Crystal & Symmetry & System & measured & Method & Remark & Result \\
\hline
V2MoPd9 & P4/mmm & - & - & r2SCAN & - & mean Bader charge (V) 1.25 e; mean Bader charge (Mo) 1.02 e; mean Bader charge (Pd) -0.39 e \\
BaIn₂ & P6/mmm, hexagonal & - & - & r2SCAN & - & lowest optical phonon at the zone centre (negative if imaginary) 30.48 cm⁻¹ \\
C₁₄H₈Br₂N₂O₂Re & P1̄, triclinic & - & - & r²SCAN+rVV10 & - & energy above hull 247 meV/atom; cohesive energy 5.45 eV/atom; density 2.73 g/cm³; formation energy with spin-orbit coupling -0.173 eV/atom \\
InGaAsSb(110) & P222₁, orthorhombic & 4.3 Å film & - & r²SCAN+rVV10+SOC & - & surface electron affinity 3.75 eV \\
Ba₄Pt₃Si₁₆P₄ & P4̄3n, cubic & - & - & r2SCAN & - & density 5.18 g/cm³; energy above competing phases 96 meV/atom; cohesive energy 4.69 eV/atom \\
ZnNbF₆ & P312, trigonal & neutral fluorine interstitial, 24-atom cell & - & r2SCAN & - & largest shift of a host atom 0.785 Å \\
C14H16N6O4 & P21 & - & - & r²SCAN+rVV10 & - & electron density of states mass 5.9 m_e; effective density of conduction states at 300 K 3.6e+20 per cm³; distance to the next conduction band 0.00 eV; hole mass 3.3 m_e; hole density of states mass 6.4 m_e; effective density of valence states at 300 K 4.1e+20 per cm³ \\
WMoMn₄ & F4̄3m, cubic & - & - & r2SCAN & - & states at the Fermi level 0.65 per eV per atom \\
Cs3ClF2 & P-3m1 & - & - & r²SCAN+rVV10 & - & hole mass (in the ab plane) 7.5 m_e \\
Pd5InAs & P4/mmm & holes & - & r²SCAN with spin–orbit coupling & The undoped crystal's own electrons and holes change the coefficient by 10 μV/K or more up to 10²⁰ per cm³ at 300 K, up to 10²¹ at 600 K and up to 10²¹ at 900 K, and the second set's often at heavier doping and lower temperature too. Those values, of which some even have their sign reversed, hang on the overlap, and on giving electrons and holes the same relaxation time. r2SCAN can close a real gap & highest power factor over relaxation time (300 K) 0.35 ×10¹⁰ W/(m K² s); highest power factor over relaxation time (600 K) 1.5 ×10¹⁰ W/(m K² s); highest power factor over relaxation time (900 K) 3.2 ×10¹⁰ W/(m K² s) \\
Amm2 BaTiO3(010) on P21/c SrNb2O6(010) & - & - & - & r²SCAN+rVV10 & - & work of separation 2.06 J/m²; shortest distance across 1.93 Å; interface dipole -0.0801 eV \\
ScAsS₃ & P2₁/m, monoclinic & - & - & HSE06 & - & computed band gap 1.38 eV \\
Ba3ZnCdSb4 & Cm & - & - & PBEsol & - & shear modulus (Hill average) 20.46 GPa; Young's modulus (Hill average) 51.64 GPa; highest zone-centre vibration of the computed cell 172.5 cm⁻¹; energy of mixing from Ba3Zn2Sb4 and Ba3Cd2Sb4 in the C2/m structure 5.784 meV/atom; Poisson's ratio (Hill average) 0.262; longitudinal speed of sound in a polycrystal 3.243 km/s \\
Cu₂In₄SbAsTe₄ & C222, orthorhombic & - & - & PBEsol & - & lowest optical phonon at the zone centre (negative if imaginary) 38.15 cm⁻¹ \\
beta-Ge₃N₄ & - & p-type conduction & - & r²SCAN with spin–orbit coupling & - & highest power factor over relaxation time (300 K) 15 ×10¹⁰ W/(m K² s); highest power factor over relaxation time (600 K) 30 ×10¹⁰ W/(m K² s); highest power factor over relaxation time (900 K) 39 ×10¹⁰ W/(m K² s) \\
Li₂Co(CO₃)₂ & P2₁/c, monoclinic & - & - & r²SCAN+U & - & density 3.01 g/cm³; energy above competing phases 97 meV/atom \\
hexagonal AuSn (101̄1)/cubic PbS (100) & - & - & - & r²SCAN+rVV10 & - & shortest distance across 2.55 Å \\
Ba₃Pd₉SbP₂ & P3̄m1, trigonal & - & - & r2SCAN & - & states at the Fermi level 0.54 per eV per atom \\
Sr₂PdO₃ & Immm, orthorhombic & - & - & r2SCAN & has imaginary modes; without LO-TO splitting & highest zone-center phonon 624 cm⁻¹ \\
Mn₃Fe₂B₂ & I4₁/amd, tetragonal & - & - & r2SCAN & - & largest atomic moment 2.91 μB; magnetisation 0.00 T; size of the spin polarisation at Fermi level 0.00 %; lead of parallel spins over the best other order -53.8 meV per magnetic atom \\
SnV3O8 & P1 & - & - & HSE06 & - & computed least direct gap 2.37 eV; computed band gap with spin-orbit coupling 2.25 eV \\
La₃Ni₄ & Immm, orthorhombic & - & - & r2SCAN & - & width of hyperbolic range 0.00 eV; mean interband ε2 from 800 to 2500 nm 35 \\
PbSi53 & F-43m & - & - & HSE06 & - & magnetic moment 0.00 μB per atom \\
K3Gd(PO4)2 & P21/m & - & - & r2SCAN & - & nearest neighbours (P–O) 1.52 Å; nearest neighbours (Gd–O) 2.29 Å; nearest neighbours (K–O) 2.61 Å \\
In3Ga2BP6 & P3m1 & - & - & PET-OMAD-S (machine-learned potential) & without LO-TO splitting & highest zone-center phonon 697 cm⁻¹ \\
ScFe₂Ge₂ & I4/mmm, tetragonal & - & - & r2SCAN & - & states at the Fermi level per eV per atom of its element (Sc 3d) 0.54; states at the Fermi level per eV per atom of its element (Fe 3d) 0.42; states at the Fermi level per eV per atom of its element (Ge 4s) 0.014; states at the Fermi level per eV per atom of its element (Ge 4p) 0.15 \\
Hf₂Ta₂WRu & P4/mmm, tetragonal & 1 + 1 superlattice & - & MACE-MPA-0 (machine-learned potential) & - & elastic constant C44 45.29 GPa; highest zone-centre vibration of the computed cell 178.7 cm⁻¹; Poisson's ratio (Hill average) 0.360; longitudinal speed of sound in a polycrystal 4.280 km/s; transverse speed of sound in a polycrystal 2.004 km/s; elastic Debye temperature 255.4 K \\
Ba₂NiSb₂ & C2/m, monoclinic & - & - & r²SCAN+rVV10 & - & field gradient Vzz (Ni) 1.91 ×10²¹ V/m²; field gradient's asymmetry (Ni) 0.40; quadrupole coupling size (Ni) 7.48 MHz; highest NQR line (Ni) 3.84 MHz \\
Sr₇PbO₈ & Fm3̄m, cubic & - & - & r2SCAN & - & volume 17.2 Å³ per atom \\
glauberite Na₂Ca(SO₄)₂ & - & - & refractive index 1.535 (glauberite, single crystal, at 589 nm, optically anisotropic), size of the birefringence 0.021 (glauberite, single crystal, at 589 nm) & r²SCAN shifted to the HSE06 gap & - & refractive index at long wavelengths 1.57; electronic permittivity 2.45; refractive index at 589 nm 1.58; birefringence at long wavelengths 0.022; birefringence at 589 nm 0.023; Abbe number 82 \\
Zr2Pd3 & Cmcm & - & - & r2SCAN & - & resistivity times mean free path along worst axis 21.6 ×10⁻¹⁶ Ω m² \\
VNi4Ru & Cmcm & - & - & r2SCAN & - & interband ε2 (3 eV) 21; interband ε2 (5 eV) 6.6 \\